Computed values

formula, symmetry, theory, cell volume V [Å³], number of formula units Z, volume per atom [Å³]
C5H13Cl3N2Zn, P2_1, SevenNet-0+D3(BJ) (machine-learned potential), 498.0, 2, 10.38